Formula; Symmetry; Case; Functional; Remark; Result
Sr2TbAlSe5; Cmc21; Co on Al's site; DFT-HSE06; 4f levels left out; "(0/−) thermodynamic transition level above the valence band edge 0.31 eV; (0/−) thermodynamic transition level below the conduction band edge 2.15 eV"
ferroelectric orthorhombic HfO₂; -; nitrogen in an interstitial position; r²SCAN with HSE06 band edges; further charges may be stable; "(0/−) thermodynamic transition level above the valence band edge 2.78 eV; (0/−) thermodynamic transition level below the conduction band edge 3.31 eV; (−/3−) thermodynamic transition level above the valence band edge 3.57 eV; (−/3−) thermodynamic transition level below the conduction band edge 2.52 eV"
CaMgSi₂O₆; C2/c; manganese replacing magnesium; r²SCAN with HSE06 band edges; "further charges may be stable; Its formation energy is below zero at every Fermi level, so either the crystal takes up this defect in bulk, or a competing phase that would limit it isn't listed"; "(2+/+) thermodynamic transition level above the valence band edge 0.62 eV; (2+/+) thermodynamic transition level below the conduction band edge 5.89 eV; (+/0) thermodynamic transition level above the valence band edge 2.52 eV; (+/0) thermodynamic transition level below the conduction band edge 3.98 eV"
Ca3MgO4; Cmmm; interstitial O; r²SCAN with HSE06 band edges; further charges may be stable; "(+/0) thermodynamic transition level above the valence band edge 0.17 eV; (+/0) thermodynamic transition level below the conduction band edge 5.44 eV; (0/2−) thermodynamic transition level above the valence band edge 3.40 eV; (0/2−) thermodynamic transition level below the conduction band edge 2.22 eV"
YScO2Se; P21/m; Zr on Sc's site; r²SCAN with HSE06 band edges; further charges may be stable; "(+/0) thermodynamic transition level above the valence band edge 2.84 eV; (+/0) thermodynamic transition level below the conduction band edge 0.41 eV"
Sn₃F₈; P2₁/c; oxygen replacing fluorine, Wyckoff 4e, x = 0.31, y = 0.04, z = 0.14; DD-RSH-CAM; -; "(+/−) thermodynamic transition level above the valence band edge 2.44 eV; (+/−) thermodynamic transition level below the conduction band edge 3.73 eV"
NaAgZnF₄; Imma; zinc antisite on the sodium site; r²SCAN with HSE06 band edges; further charges may be stable; (+/−) thermodynamic transition level above the valence band edge 3.41 eV
beta-Ga2O3; C2/m; In on Ga's site next to interstitial O; DFT-HSE06; the host may rearrange around In_Ga–O_i(+2); "(2+/+) thermodynamic transition level above the valence band edge 0.67 eV; (2+/+) thermodynamic transition level below the conduction band edge 3.52 eV"
cubic SrTiO₃; Pm-3m; ruthenium replacing strontium; r²SCAN with HSE06 band edges; "further charges may be stable; The perfect crystal gains by a distortion that a defect or a carrier set off in the larger supercell, so it is probably unstable at 0 K, and these numbers are for the undistorted form"; "(4+/3+) thermodynamic transition level above the valence band edge 0.73 eV; (4+/3+) thermodynamic transition level below the conduction band edge 2.61 eV; (3+/2+) thermodynamic transition level above the valence band edge 1.17 eV; (3+/2+) thermodynamic transition level below the conduction band edge 2.17 eV; (2+/+) thermodynamic transition level above the valence band edge 1.77 eV; (2+/+) thermodynamic transition level below the conduction band edge 1.57 eV"
diamond cubic Si; Fd-3m; Te on Si's site next to interstitial C; DFT-r2SCAN; the host may rearrange around Te_Si–C_i(+1); (2+/+) thermodynamic transition level above the valence band edge 0.10 eV
zircon (ZrSiO₄); -; hydrogen in an interstitial position; r²SCAN with HSE06 band edges; -; "(+/−) thermodynamic transition level above the valence band edge 4.63 eV; (+/−) thermodynamic transition level below the conduction band edge 1.82 eV"
IrPS; P2₁3; chlorine replacing sulfur; DFT-HSE06; -; "(+/0) thermodynamic transition level above the valence band edge 2.23 eV; (+/0) thermodynamic transition level below the conduction band edge 0.48 eV"
Mg₃Si₆P₈; P4₃32; carbon replacing phosphorus, Wyckoff 8c, x = 0.35, y = 0.35, z = 0.35; DFT-HSE06; -; "(+/−) thermodynamic transition level above the valence band edge 0.70 eV; (+/−) thermodynamic transition level below the conduction band edge 1.99 eV"
monoclinic SiAs; -; oxygen replacing arsenic, atomic position 4i: 0.33, 0, 0.33; r²SCAN+rVV10 with HSE06 band edges; -; "(+/−) thermodynamic transition level above the valence band edge 0.31 eV; (+/−) thermodynamic transition level below the conduction band edge 1.22 eV"
Mg₂Cd₃Se₅; I-4m2; vacancy on the selenium sublattice, Wyckoff 2c, x = 0, y = 0.5, z = 0.25; r²SCAN+rVV10 with HSE06 band edges; -; "(2+/0) thermodynamic transition level above the valence band edge 1.05 eV; (2+/0) thermodynamic transition level below the conduction band edge 1.21 eV"
rock-salt BaSe; -; lithium in an interstitial position; r²SCAN+rVV10 with HSE06 band edges; -; "(+/0) thermodynamic transition level above the valence band edge 2.77 eV; (+/0) thermodynamic transition level below the conduction band edge 0.04 eV"